{"formula": "BaTiAs2", "sg": "No. 194", "xc": "HSE06", "conventional cell volume [Å³]": 195.0, "number of atoms in the cell": 8}
{"formula": "Cs2Ge2SiO7", "sg": "No. 31", "xc": "r²SCAN+rVV10", "unit cell volume (Z = 4) [Å³]": 817.4}
{"formula": "Sn2GeSe6", "sg": "No. 162", "xc": "rev-vdW-DF2", "unit cell volume (9 atoms) [Å³]": 227.3}
{"formula": "CaGaO", "sg": "No. 129", "xc": "r2SCAN", "conventional cell volume (6 atoms) [Å³]": 98.81, "volume per atom [Å³]": 16.47}